With r2SCAN+U, we obtain for MgInMoF6 (P-31c) an electrons per atom (filled shells, In 5s) of 1.9, a band centre from the valence band top (filled shells, In 5s) of -1.19 eV, an electrons per atom (filled shells, In 5p) of 0.3, a band centre from the valence band top (filled shells, In 5p) of -4.88 eV, an electrons per atom (filled shells, Mo 4d) of 3.9 and a band centre from the valence band top (filled shells, Mo 4d) of -2.79 eV.